| Formula | Space group | Case | Theory | Remark | Result |
|---|---|---|---|---|---|
| SrAlSi | P6̄m2 | - | r²SCAN | metallic, and in good metals electrons carry most of the heat | electronic thermal conductivity κe at 300 K estimated using the Wiedemann-Franz law 15 W/m·K; ratio of bulk modulus to shear modulus 1.32; longitudinal sound velocity 5.97 km s⁻¹; vt 3.67 km s⁻¹; Debye sound velocity vD 4.05 km s⁻¹; Debye temperature 413 K; minimum lattice contribution to the thermal conductivity 0.87 W/m·K |
| MnP-type PdSi | Pnma | at 300 K | r²SCAN | metallic, and in good metals electrons carry most of the heat; the lattice part leaves out scattering by electrons, so may be too high | electronic thermal conductivity κe at 300 K estimated using the Wiedemann-Franz law 49 W/m·K; phononic part of the thermal conductivity for heat flow along the crystallographic a axis 7.0 W/m·K; lattice thermal conductivity along [010] 6.1 W/m·K; lattice part of the thermal conductivity along c 6.8 W/m·K |